DFT results

According to DFT (PBEsol), PdFe₃C in Pm3̄m has a volume of 10.8 Å³ per atom.

According to r2SCAN meta-GGA, TiCuBaS₃ in Cmcm has a mean on site force constant (Ba) of 72 N/m, a mean on site force constant (Cu) of 83 N/m, a mean on site force constant (Ti) of 95 N/m and a mean on site force constant (S) of 118 N/m.

At the r2SCAN meta-GGA level, Fe₄Er₃Ge₄ in Immm shows a states at the Fermi level of 0.54 per eV per atom.

According to PBEsol+DMFT, Al₃Co₂ in P3̄m1 has a largest lasting moment of a d shell in the paramagnet of 0.173 μB, a largest instantaneous moment of a d shell of 1.333 μB and a mass enhancement of the quasiparticles of 1.338.

According to r2SCAN+rVV10, CuPt₂La₃ in Pnma (remark: the magnetic order is undecided) has a largest atomic moment of 0.03 μB, a magnetisation of 0.02 T and a size of the spin polarisation at Fermi level of 9 %.

At the r2SCAN meta-GGA level, ZrMnP in P-62m shows a largest spin moment within a sphere of 3.13 μB.

According to r2SCAN meta-GGA, K2PbO3 in Pnma has a nearest neighbours (Pb–O) of 2.03 Å and a nearest neighbours (K–O) of 2.66 Å.

According to r2SCAN meta-GGA, ZrHf₄Sc₃N₈ in R3̄m has a states at the Fermi level of 0.24 per eV per atom.